BaNi2P2O8 in R-3, Ge_P defect, on 1 of 8 sublattice sites
functional: r2SCAN meta-GGA
remark: not the ground state
net μ_spin per cell: 15 Bohr magnetons
maximum atom-resolved spin moment: 1.681 Bohr magnetons

SiO2 in P21/c, B_Si defect (site 3 of 4), on 1 of 16 sublattice sites
functional: DFT (PBEsol)
net μ_spin per cell: 1 Bohr magnetons
maximum atom-resolved spin moment: 0.202 Bohr magnetons

H4NI in P4/nmm, neutral H vacancy, 48-atom cell
functional: DFT-LDA
net μ_spin per cell: 1 Bohr magnetons
maximum atom-resolved spin moment: 0.465 Bohr magnetons

ordered Hf0.8Ti0.2S0.2Se1.8, neutral V_Hf defect (site 1 of 4) in a sheet, 30-atom simulation cell
functional: HLE17
remark: doubtful: the moment doesn't fit the electron count, so bands are partly filled on this k-mesh
net μ_spin per cell: 0.667 Bohr magnetons
maximum atom-resolved spin moment: 0.513 Bohr magnetons